Task: estimate the HSE06 result for In substituting for Co in Co [Fm-3m] (1 in 27) (remark: doubtful: it includes the strain energy of another functional's geometry).
Answer: substitutional energy 0.81 eV

Q: What does PET-OMat-S (machine-learned potential) give for Ta3Nb4 [I4/mmm] (-0.75% biaxial strain in the (110) plane)?
A: The lowest zone-centre optic mode frequency (negative when imaginary) is 25.82 cm⁻¹.

Q: What does r2SCAN give for AlZn<sub>3</sub> [P4/mmm]?
A: The ε<sub>2</sub>^inter(0.5 eV) is 88, the ε<sub>2</sub>^inter(0.75 eV) is 24, the ε<sub>2</sub>^inter(1 eV) is 18, the ε<sub>2</sub>^inter(1.25 eV) is 13, the ε<sub>2</sub>^inter(1.5 eV) is 7.8 and the ε<sub>2</sub>^inter(2 eV) is 11.

Q: What does r2SCAN+rVV10 give for C<sub>3</sub>OY<sub>8</sub> (10-17) [R-3m] (top layer 2 Y, then CO and 2 Y and, on the other side, top layer 2 Y, then 2 Y)?
A: The average surface formation energy is 1.42 J m⁻² and the azimuthally averaged mean surface stress (tensile > 0) is 0.8 N/m.

Q: What does r2SCAN give for PrZn<sub>5</sub> [P6/mmm]?
A: The ρ<sub>a</sub>(300 K) is 36 μΩ cm and the ρ<sub>c</sub>(300 K) is 22 μΩ cm.

Q: What does HSE06 + SOC give for the Al<sub>0.0625</sub>Ga<sub>0.9375</sub>As/In<sub>0.1875</sub>Al<sub>0.375</sub>Ga<sub>0.4375</sub>As heterojunction, (001) orientation, at the in-plane lattice constant of Al<sub>0.0625</sub>Ga<sub>0.9375</sub>As?
A: The conduction band step from Al<sub>0.0625</sub>Ga<sub>0.9375</sub>As to In<sub>0.1875</sub>Al<sub>0.375</sub>Ga<sub>0.4375</sub>As is 0.121 eV, the valence band step from In<sub>0.1875</sub>Al<sub>0.375</sub>Ga<sub>0.4375</sub>As to Al<sub>0.0625</sub>Ga<sub>0.9375</sub>As is 0.101 eV, the computed band gap E<sub>g</sub> of Al<sub>0.0625</sub>Ga<sub>0.9375</sub>As is 1.377 eV and the computed band gap E<sub>g</sub> of In<sub>0.1875</sub>Al<sub>0.375</sub>Ga<sub>0.4375</sub>As is 1.600 eV.

Q: What does r2SCAN give for Mo<sub>3</sub>N<sub>2</sub> (10-11) [P6<sub>3</sub>/mmc]?
A: The E<sub>vac</sub> − E<sub>F</sub> is 4.69 eV.

Task: estimate the r2SCAN result for a random alloy of FePd<sub>0.5</sub>Ni<sub>0.5</sub> [P4/mmm].
Answer: formation energy from the elements -0.09 eV atom⁻¹